Simulation summary

NaAgFe2S4 (Pc) by DFT-HSE06 -> computed smallest direct band-gap energy Eg,dir 2.31 eV
orthorhombic InGaP2S8 (P222) by r²SCAN+rVV10 shifted to the HSE06 gap -> index of refraction for a-polarized light (589 nm) 2.23, nb(589 nm) 2.25, refractive index at 589 nm for light polarized along c 2.09
tetragonal Ra2MnGe2O7 (P-421m) by r²SCAN+U -> electric field gradient (EFG) Vzz at radium nuclei -19.6 ×10²¹ V/m², EFG asymmetry parameter η at the Ra site 0.62, electric field gradient (EFG) Vzz at manganese nuclei 5.41 ×10²¹ V/m², EFG asymmetry parameter η at the Mn site 0.00, absolute value of the nuclear quadrupole coupling constant of manganese 43.2 MHz, Mn NQR frequency ν_NQR (highest line) 12.9 MHz
orthorhombic Zr5Co (Cmmm) by DFT-PBEsol -> volume per atom 20.0 Å3/atom